First-principles data

DFT-PBEsol gives CeN [Fm-3m, no. 225] an enthalpy of formation of -1.55 eV/atom. In experiments on CeN (Fm-3m), the formation enthalpy is -78.2 kcal/mol (298 K).